{"formula": "Ba-La-Zn-In compound BaLaZn₃In", "sg": "P3m1, #156", "xc": "HSE06", "remark": "doubtful: the cell and its end members may not have kept one structure", "formation energy referenced to the P6/mmm phases of BaLaZn₄ and BaLaIn₄ [meV atom⁻¹]": -34.16}